Computed values

* Ni-Au-Sn compound NiAuSn4 [P4/mmm, no. 123]: r²SCAN unit-cell volume (6 atoms) 136.5 Å³, volume per atom 22.75 Å³
* orthorhombic calcium tin oxide: RPBE unit-cell volume (20 atoms) 263.6 Å³
* strontium calcium oxide (SrCaO2) [P4/mmm, no. 123]: PET-OMat-S (machine-learned potential) unit-cell volume 64.03 Å³, number of atoms in the cell 4
* MnAlSi [Fdd2]: GGA-PBE unit-cell volume 293.8 Å³, number of formula units Z 8
* Ti2PSn [P6_3/mmc, no. 194]: r²SCAN unit-cell volume (8 atoms) 144.1 Å³
* lanthanum titanium tantalum oxide (LaTi2TaO8) [I-4m2, no. 119]: GGA-PBE unit-cell volume (24 atoms) 322.4 Å³
* Na4Ta2NbBiO12 [I4/mmm, no. 139]: GGA-PBE unit-cell volume 521.0 Å³, number of atoms in the cell 40
* thallium manganese neptunium telluride (TlMnNpTe3) [P2_1/m, no. 11]: r²SCAN+rVV10 unit-cell volume 414.0 Å³, number of atoms in the cell 12
* manganese titanium vanadium oxide (Mn2TiVO6) [P-1, no. 2]: PBE+U unit-cell volume (Z = 2) 210.8 Å³
* CoAg [R-3m]: GGA-PBEsol unit-cell volume (hexagonal axes, Z = 3) 82.27 Å³
* Ag3ClF5 [Imm2]: r²SCAN+D3(BJ) unit-cell volume 276.6 Å³, number of formula units Z 2, volume per atom 15.37 Å³
* RbAuZn2 [R3m]: r²SCAN unit-cell volume (hexagonal axes, 12 atoms) 332.6 Å³, volume per atom 27.72 Å³
* Sr-Pt-Al compound SrPt2Al3 [P6/mmm, no. 191]: r²SCAN unit-cell volume 112.9 Å³, number of formula units Z 1
* Pb4MgSe2Te3 [R3m, no. 160]: GGA-PBEsol unit-cell volume (hexagonal axes) 892.7 Å³, number of atoms in the cell 30
* N-melilite La2Si3N4O3: GGA-PBE unit-cell volume (Z = 2) 319.0 Å³
* HfTaCN [P4/mmm, no. 123]: r²SCAN unit-cell volume 45.48 Å³, number of atoms in the cell 4